FeAsS (P21/c), Br on S's site, in the growth that favours it most; r2SCAN with HSE06 band edges; defect formation energy ΔH<sub>D</sub>,q (q = +1, E<sub>F</sub> = E<sub>V</sub>) 1.59 eV; defect formation energy ΔH<sub>D</sub>,q (q = 0, E<sub>F</sub> = E<sub>V</sub>) 2.31 eV; defect formation energy ΔH<sub>D</sub>,q (q = -1, E<sub>F</sub> = E<sub>V</sub>) 3.56 eV
double perovskite Ba2MgWO6 (Fm-3m), Li on Mg's site, in the growth that favours it most; r2SCAN with HSE06 band edges; defect formation energy ΔH<sub>D</sub>,q (q = -1, E<sub>F</sub> = E<sub>V</sub>) 1.62 eV
BiInS3 (Pnma), In on Bi's site, in the growth that favours it most; r2SCAN+rVV10 with HSE06 band edges (remark: further charges may be stable); defect formation energy ΔH<sub>D</sub>,q (q = +2, E<sub>F</sub> = E<sub>V</sub>) 0.45 eV; defect formation energy ΔH<sub>D</sub>,q (q = +1, E<sub>F</sub> = E<sub>V</sub>) 0.64 eV; defect formation energy ΔH<sub>D</sub>,q (q = 0, E<sub>F</sub> = E<sub>V</sub>) 0.64 eV; defect formation energy ΔH<sub>D</sub>,q (q = -1, E<sub>F</sub> = E<sub>V</sub>) 2.67 eV; defect formation energy ΔH<sub>D</sub>,q (q = -2, E<sub>F</sub> = E<sub>V</sub>) 4.78 eV
RhSbAs (P21/c), N on As's site, in the growth that favours it most; r2SCAN with HSE06 band edges; defect formation energy ΔH<sub>D</sub>,q (q = 0, E<sub>F</sub> = E<sub>V</sub>) 3.50 eV
orthorhombic BeHg<sub>2</sub>Te<sub>3</sub> (Cmc2<sub>1</sub>), Hg<sub>Te</sub>, Wyck. 4a, frac. coords. 0 0.37 0.84, most defect-favoring growth limit; r2SCAN+rVV10 with HSE06 band edges (remark: further charges may be stable); defect formation energy ΔH<sub>D</sub>,q (q = +2, E<sub>F</sub> = E<sub>V</sub>) 0.82 eV; defect formation energy ΔH<sub>D</sub>,q (q = +1, E<sub>F</sub> = E<sub>V</sub>) 1.41 eV; defect formation energy ΔH<sub>D</sub>,q (q = 0, E<sub>F</sub> = E<sub>V</sub>) 1.61 eV; defect formation energy ΔH<sub>D</sub>,q (q = -1, E<sub>F</sub> = E<sub>V</sub>) 2.57 eV; defect formation energy ΔH<sub>D</sub>,q (q = -2, E<sub>F</sub> = E<sub>V</sub>) 3.49 eV
tetragonal IOTm (P4/nmm), H<sub>i</sub>, under the most favorable growth conditions for the defect; r2SCAN+rVV10 with HSE06 band edges; defect formation energy ΔH<sub>D</sub>,q (q = +1, E<sub>F</sub> = E<sub>V</sub>) 0.47 eV; defect formation energy ΔH<sub>D</sub>,q (q = 0, E<sub>F</sub> = E<sub>V</sub>) 2.74 eV; defect formation energy ΔH<sub>D</sub>,q (q = -1, E<sub>F</sub> = E<sub>V</sub>) 4.71 eV
orthorhombic Cu<sub>2</sub>Se<sub>4</sub>SiZn (Pmn2<sub>1</sub>), H<sub>i</sub>, under the most favorable growth conditions for the defect; r2SCAN with HSE06 band edges; defect formation energy ΔH<sub>D</sub>,q (q = +1, E<sub>F</sub> = E<sub>V</sub>) 1.25 eV; defect formation energy ΔH<sub>D</sub>,q (q = -1, E<sub>F</sub> = E<sub>V</sub>) 2.60 eV
rhombohedral CdGa<sub>4</sub>Sb<sub>4</sub>Se (R3m), In<sub>Cd</sub>, under the most favorable growth conditions for the defect; r2SCAN+rVV10 with HSE06 band edges; defect formation energy ΔH<sub>D</sub>,q (q = +1, E<sub>F</sub> = E<sub>V</sub>) -0.01 eV; defect formation energy ΔH<sub>D</sub>,q (q = 0, E<sub>F</sub> = E<sub>V</sub>) 0.78 eV; defect formation energy ΔH<sub>D</sub>,q (q = -1, E<sub>F</sub> = E<sub>V</sub>) 1.83 eV
MgSeO4 (Pnma), Mg vacancy, in equilibrium with the phases into which the crystal would decompose; r2SCAN with HSE06 band edges; defect formation energy ΔH<sub>D</sub>,q (q = +4, E<sub>F</sub> = E<sub>V</sub>) 1.56 eV; defect formation energy ΔH<sub>D</sub>,q (q = +2, E<sub>F</sub> = E<sub>V</sub>) 2.07 eV; defect formation energy ΔH<sub>D</sub>,q (q = +1, E<sub>F</sub> = E<sub>V</sub>) 2.66 eV; defect formation energy ΔH<sub>D</sub>,q (q = -1, E<sub>F</sub> = E<sub>V</sub>) 5.42 eV; defect formation energy ΔH<sub>D</sub>,q (q = -2, E<sub>F</sub> = E<sub>V</sub>) 8.02 eV
hexagonal AlBBaF<sub>2</sub>O<sub>3</sub> (P-62c), v<sub>Al</sub>, under the most favorable growth conditions for the defect; r2SCAN with HSE06 band edges; defect formation energy ΔH<sub>D</sub>,q (q = +3, E<sub>F</sub> = E<sub>V</sub>) 4.20 eV; defect formation energy ΔH<sub>D</sub>,q (q = +2, E<sub>F</sub> = E<sub>V</sub>) 4.17 eV; defect formation energy ΔH<sub>D</sub>,q (q = +1, E<sub>F</sub> = E<sub>V</sub>) 5.12 eV; defect formation energy ΔH<sub>D</sub>,q (q = -1, E<sub>F</sub> = E<sub>V</sub>) 8.29 eV; defect formation energy ΔH<sub>D</sub>,q (q = -2, E<sub>F</sub> = E<sub>V</sub>) 10.88 eV
monoclinic NaSbS2 (C2/c), interstitial H, in the growth that favours it most; r2SCAN with HSE06 band edges; defect formation energy ΔH<sub>D</sub>,q (q = +1, E<sub>F</sub> = E<sub>V</sub>) 0.71 eV; defect formation energy ΔH<sub>D</sub>,q (q = -1, E<sub>F</sub> = E<sub>V</sub>) 2.27 eV
rhombohedral PtS<sub>2</sub> (R-3m), P<sub>S</sub>, under the most favorable growth conditions for the defect; r2SCAN+rVV10 with HSE06 band edges; defect formation energy ΔH<sub>D</sub>,q (q = +1, E<sub>F</sub> = E<sub>V</sub>) 1.24 eV; defect formation energy ΔH<sub>D</sub>,q (q = 0, E<sub>F</sub> = E<sub>V</sub>) 1.63 eV; defect formation energy ΔH<sub>D</sub>,q (q = -1, E<sub>F</sub> = E<sub>V</sub>) 2.66 eV
triclinic Hf<sub>7</sub>O<sub>16</sub>Zr (P1), Hf<sub>i</sub>, under the most favorable growth conditions for the defect; r2SCAN with HSE06 band edges; defect formation energy ΔH<sub>D</sub>,q (q = +4, E<sub>F</sub> = E<sub>V</sub>) -10.04 eV; defect formation energy ΔH<sub>D</sub>,q (q = +3, E<sub>F</sub> = E<sub>V</sub>) -6.13 eV
cubic Ca<sub>6</sub>HfO<sub>8</sub> (Fm-3m), Cl<sub>O</sub>, Wyckoff site 24e at 0.22, 0, 0, growth conditions giving the lowest defect formation energy; r2SCAN with HSE06 band edges (remark: further charges may be stable); defect formation energy ΔH<sub>D</sub>,q (q = +1, E<sub>F</sub> = E<sub>V</sub>) -3.08 eV
MgCd7Te8 (F-43m), Te on Cd's site, site 4b at 0.5 0.5 0.5, in the growth that favours it most; r2SCAN+rVV10 with HSE06 band edges; defect formation energy ΔH<sub>D</sub>,q (q = +2, E<sub>F</sub> = E<sub>V</sub>) 0.83 eV; defect formation energy ΔH<sub>D</sub>,q (q = +1, E<sub>F</sub> = E<sub>V</sub>) 1.02 eV; defect formation energy ΔH<sub>D</sub>,q (q = 0, E<sub>F</sub> = E<sub>V</sub>) 1.62 eV; defect formation energy ΔH<sub>D</sub>,q (q = -1, E<sub>F</sub> = E<sub>V</sub>) 3.01 eV; defect formation energy ΔH<sub>D</sub>,q (q = -2, E<sub>F</sub> = E<sub>V</sub>) 4.44 eV
Ruddlesden-Popper O<sub>4</sub>SnSr<sub>2</sub> (I4/mmm), Li<sub>Sr</sub>, under the most favorable growth conditions for the defect; r2SCAN with HSE06 band edges; defect formation energy ΔH<sub>D</sub>,q (q = +1, E<sub>F</sub> = E<sub>V</sub>) 1.75 eV; defect formation energy ΔH<sub>D</sub>,q (q = 0, E<sub>F</sub> = E<sub>V</sub>) 2.16 eV; defect formation energy ΔH<sub>D</sub>,q (q = -1, E<sub>F</sub> = E<sub>V</sub>) 3.33 eV